Calculated properties

According to r2SCAN, orthorhombic Ca3Al2Ge2 (Immm) has a Ca 3d partial density of states at the Fermi level per eV per Ca atom of 0.28, an Al 3p partial density of states at the Fermi level per eV per Al atom of 0.22, a Ge 4s partial density of states at the Fermi level per eV per Ge atom of 0.001 and a Ge 4p partial density of states at the Fermi level per eV per Ge atom of 0.13.